DFT results

crystal & symmetry & theory & result \\
\hline
Ta2MnPd9 & P4/mmm & r²SCAN & minimum tantalum–palladium bond distance d_min 2.68 Å; smallest palladium–palladium separation d_min 2.75 Å; minimum manganese–palladium bond distance d_min 2.78 Å \\
gadolinium aluminum garnet (Al5Gd3O12) & - & r²SCAN & average Bader charge of Gd 2.17 e; average Bader charge of Al 2.57 e; average Bader charge of O -1.61 e \\